Computed values

strontium copper sulfide (SrCu4S3) in No. 63 was studied in DFT (r2SCAN), where its E_hull equals 32 meV per atom, its atomization energy per atom equals 4.03 eV/atom and its volumetric mass density equals 5.33 g/cm³.
K2NiP2 in Cmcm was studied in DFT (r2SCAN), where its E_hull equals 0.0 meV per atom, its atomization energy per atom equals 3.21 eV/atom and its volumetric mass density equals 2.71 g/cm³.
Within DFT (r2SCAN), sodium hafnium tungsten oxide (Na2HfWO6) in No. 148 is found to have an E_hull of 34 meV per atom, an atomization energy per atom of 6.10 eV/atom, a volumetric mass density of 7.00 g/cm³ and a formation energy with SOC of -2.737 eV/atom.
potassium europium manganese oxide (KEuMnO3) in No. 63 was studied in r2SCAN+U, where its E_hull equals 137 meV per atom and its volumetric mass density equals 4.60 g/cm³.
barium manganese tantalum oxide (Ba2MnTaO6) in No. 139 was studied in r2SCAN+U, where its E_hull equals 2 meV per atom, its volumetric mass density equals 7.48 g/cm³ and its formation energy with SOC equals -3.075 eV/atom.
Within DFT (r2SCAN), Ru2SbAs3 in Pm is found to have an E_hull of 41 meV per atom, an atomization energy per atom of 4.33 eV/atom, a volumetric mass density of 8.42 g/cm³ and a formation energy with SOC of -0.369 eV/atom.
rubidium calcium bromide (Rb4CaBr6) in No. 167 was studied in r2SCAN+rVV10, where its E_hull equals 0.0 meV per atom, its atomization energy per atom equals 3.41 eV/atom and its volumetric mass density equals 3.56 g/cm³.
Within r2SCAN+rVV10, rubidium copper uranium telluride (RbCuUTe3) in No. 63 is found to have an E_hull of 0.0 meV per atom, an atomization energy per atom of 4.03 eV/atom, a volumetric mass density of 6.48 g/cm³ and a formation energy with SOC of -0.944 eV/atom.
Within DFT (r2SCAN), Na2PbPa2O7 in Imm2 is found to have an E_hull of 68 meV per atom, an atomization energy per atom of 6.04 eV/atom, a volumetric mass density of 7.01 g/cm³ and a formation energy with SOC of -2.896 eV/atom.
lanthanum bismuth oxide (LaBi5O9) in No. 8 was studied in r2SCAN+rVV10, where its E_hull equals 76 meV per atom, its atomization energy per atom equals 4.53 eV/atom, its volumetric mass density equals 8.96 g/cm³ and its formation energy with SOC equals -1.547 eV/atom.
Within r2SCAN+U+rVV10, thallium lead cobalt chloride (TlPbCoCl5) in No. 15 is found to have an E_hull of 79 meV per atom, a volumetric mass density of 4.46 g/cm³ and a formation energy with SOC of -1.079 eV/atom.
Within DFT (r2SCAN), potassium scandium hafnium sulfide (K3Sc3HfS8) in No. 166 is found to have an E_hull of 1 meV per atom, an atomization energy per atom of 4.99 eV/atom, a volumetric mass density of 3.14 g/cm³ and a formation energy with SOC of -2.015 eV/atom.
thallium lead bromide (TlPb3Br7) in No. 12 was studied in r2SCAN+rVV10, where its E_hull equals 58 meV per atom, its atomization energy per atom equals 3.00 eV/atom, its volumetric mass density equals 6.33 g/cm³ and its formation energy with SOC equals -0.899 eV/atom.
Within r2SCAN+U, gallium uranium chloride (GaUCl5) in No. 15 is found to have an E_hull of 160 meV per atom and a volumetric mass density of 3.41 g/cm³.
Rb2ReI4Br2 in No. 12 was studied in r2SCAN+rVV10, where its E_hull equals 2 meV per atom, its atomization energy per atom equals 3.01 eV/atom, its volumetric mass density equals 5.13 g/cm³ and its formation energy with SOC equals -0.940 eV/atom.
Within r2SCAN+U, CrMoO3 in R-3 is found to have an E_hull of 2 meV per atom and a volumetric mass density of 6.02 g/cm³.
GeSi15 in P1 was studied in DFT (r2SCAN), where its E_hull equals 2 meV per atom, its atomization energy per atom equals 4.62 eV/atom and its volumetric mass density equals 2.52 g/cm³.
Cs2NpPu2Se6 in C2/m was studied in r2SCAN+rVV10, where its E_hull equals 1 meV per atom, its atomization energy per atom equals 4.51 eV/atom and its volumetric mass density equals 6.17 g/cm³.
Within r2SCAN+rVV10, cesium gold arsenide (Cs3Au3As2) in No. 166 is found to have an E_hull of 0.0 meV per atom, an atomization energy per atom of 3.08 eV/atom, a volumetric mass density of 7.32 g/cm³ and a formation energy with SOC of -0.582 eV/atom.
Within r2SCAN+rVV10, rubidium potassium telluride (RbKTe5) in No. 8 is found to have an E_hull of 0.0 meV per atom, an atomization energy per atom of 2.67 eV/atom, a volumetric mass density of 4.80 g/cm³ and a formation energy with SOC of -0.627 eV/atom.
Within r2SCAN+rVV10, Rb2Cd5As4 in Cmcm is found to have an E_hull of 0.0 meV per atom, an atomization energy per atom of 2.27 eV/atom and a volumetric mass density of 5.84 g/cm³.
C17H13FO4S in P-1 was studied in r2SCAN+rVV10, where its E_hull equals 278 meV per atom, its atomization energy per atom equals 5.12 eV/atom and its volumetric mass density equals 1.66 g/cm³.
Sr2ZnSbP in No. 11 was studied in r2SCAN+rVV10, where its E_hull equals 9 meV per atom, its atomization energy per atom equals 3.44 eV/atom, its volumetric mass density equals 4.40 g/cm³ and its formation energy with SOC equals -1.059 eV/atom.
Within DFT (r2SCAN), olivine Mn2GeS4 is found to have an E_hull of 0.0 meV per atom, an atomization energy per atom of 3.98 eV/atom and a volumetric mass density of 3.64 g/cm³. When it is measured, the density is 3.59 g/cm³ (orthorhombic, calculated from X-ray cell).